Computed values

Compound & Space group & System & Method & Median phonon mean free path for heat conduction [nm] & Median group velocity of heat-carrying phonons [km/s] & Median heat-carrier lifetime [ps] \\
\hline
Cl6 Cr1 Na3 & P-31c & at 300 K & r2SCAN+U & 15 & 1.8 & 6.8 \\
Co2 O4 Sr1 & P2₁/m & at 600 K & r2SCAN+U & 19 & 3.6 & 5.2 \\
Se4 V1 & C2/c & at 600 K & r2SCAN+rVV10 & 16 & 2.1 & 7.0 \\
Cu1 Mg2 O8 V2 & P2₁/c & at 300 K & r²SCAN & 39 & 3.6 & 9.9 \\
Ca1 Mn8 S16 & P-3m1 & at 300 K & r2SCAN+rVV10 & 32 & 2.9 & 10 \\
F12 Hf3 O1 Rb2 & R-3m & at 300 K & r²SCAN & 12 & 2.0 & 5.3 \\
AuRhS2 & R-3m & at 300 K & r²SCAN & 84 & 2.7 & 30 \\
Cu1 Ni1 O2 & C2/m & at 600 K & r2SCAN+U & 28 & 3.4 & 7.5 \\
marcasite iron disulphide & Pnnm & at 600 K & r²SCAN & 25 & 4.0 & 6.4 \\
Sr3RuO6 & R-3 & at 300 K & r²SCAN & 58 & 2.7 & 20 \\
Ba2Hf7O16 & R-3 & at 300 K & r²SCAN & 30 & 2.9 & 8.7 \\
pseudowollastonite-type BaGeO3 & C2/c & at 600 K & r²SCAN & 18 & 2.3 & 5.3 \\